First-principles data

Compound & Space group & Functional & Result \\
\hline
P2S6Ti & Fdd2 & r2SCAN+rVV10 & cell volume 1789 Å³; number of atoms in the cell 72 \\
Ga3La2Sr & P4/mmm & HSE06 & volume of the unit cell (Z = 1) 166.7 Å³ \\
ordered Mg0.2Zn0.8O & Imm2 & GGA-PBEsol & cell volume V (20 atoms) 235.7 Å³ \\
ScTaO4 & C2/m & r²SCAN & volume of the conventional unit cell 330.3 Å³; number of atoms in the cell 24 \\
magnesium silicide (Mg2Si) & Fm-3m & r²SCAN & unit cell volume (12 atoms) 254.6 Å³ \\
ClSbSn & P3m1 & LDA & cell volume V 85.00 Å³; number of formula units Z 1 \\
BrI5P3Rh3 & P31m & LDA & volume of the conventional unit cell (Z = 1) 287.9 Å³ \\
Al5Ta3 & P4/mmm & PET-OMAD-S (machine-learned potential) & cell volume V (Z = 1) 128.1 Å³; volume per atom 16.02 Å³ \\